VHSe2 (R3m) by HSE06 -> theoretical energy gap 1.41 eV